Simulation summary

Crystal & Space group & Theory & Result \\
\hline
RuCa$_2$O$_4$ & Pbca & r²SCAN shifted to the HSE06 gap & long-wavelength index of refraction 2.39; electronic contribution to the dielectric constant 5.72; index of refraction at 589 nm 3.26; long-wavelength birefringence 0.247; optical anisotropy Δn (589 nm) 1.202; energy at which direct absorption first reaches 1 per micrometre 2.09 eV \\
Mo$_3$Ba$_4$O$_{10}$ & I4/mmm & DFT (r2SCAN) & calculated density 6.81 g/cm3; decomposition energy (negative if stable) 2 meV/atom; atomisation energy per atom 5.81 eV atom⁻¹; density of states at the Fermi level 0.29 per eV per atom \\